[PBE0] 1T-SnS₂: unit cell volume (3 atoms) = 79.08 Å³
[HSE06] Ga₂AlAs₃ (#186): conventional cell volume = 275.4 Å³, number of atoms in the cell = 12, volume per atom = 22.95 Å³